{"formula": "Mg4HfPt15", "sg": "P4/mmm, No. 123", "xc": "DFT (r2SCAN)", "volume [Å³ per atom]": 15.3}
{"formula": "Rb2InWF6", "sg": "Fm-3m, No. 225", "xc": "r2SCAN+U", "computed band gap [eV]": 3.54}
{"formula": "Cu4Mg2SiGeS8", "sg": "Amm2", "xc": "MS1", "electron effective mass [electron masses]": 0.32}
{"formula": "NaBaBr3", "sg": "Pnma, No. 62", "xc": "DFT (r2SCAN)", "volume [Å³ per atom]": 30.8}
{"formula": "CaLa2Au", "sg": "P4mm, No. 99", "xc": "DFT (r2SCAN)", "states at the Fermi level [per eV per atom]": 0.91}
{"formula": "MgV2P2O10", "sg": "C2/m, No. 12", "xc": "HSEsol", "computed gap between filled and empty levels [eV]": 3.551, "largest spin moment on one atom [μB]": 0.773}
{"formula": "ordered K0.5Na0.5TlCl2", "sg": "P2/m, No. 10", "xc": "DFT-PBEsol", "static dielectric constant": 14.3}
{"formula": "ordered Mg0.75Zn0.125Cd0.125Pd", "sg": "Cmmm, No. 65", "xc": "DFT (LDA)", "density of states within about 0.4 eV of the Fermi level [states/eV per atom]": 0.294}
{"formula": "PtTeS", "sg": "P3m1, No. 156", "xc": "r2SCAN+rVV10", "mean Bader basin volume (Pt) [Å³]": 18.9, "mean Bader basin volume (Te) [Å³]": 24.0, "mean Bader basin volume (S) [Å³]": 20.0}
{"formula": "Ac2Au4ZnSi3", "sg": "P-4m2, No. 115", "xc": "DFT (r2SCAN)", "states at the Fermi level per eV per atom of its element (Ac 6d)": 0.62, "states at the Fermi level per eV per atom of its element (Ac 5f)": 0.12, "states at the Fermi level per eV per atom of its element (Au 5d)": 0.098, "states at the Fermi level per eV per atom of its element (Zn 3d)": 0.008, "states at the Fermi level per eV per atom of its element (Si 3p)": 0.32}
{"formula": "MnFeRuAs", "sg": "F-43m, No. 216", "xc": "DFT (r2SCAN)", "bulk modulus [GPa]": 175}
{"formula": "C11H13NO3", "sg": "P-1", "xc": "r2SCAN+rVV10", "formation energy [eV per atom]": -0.31}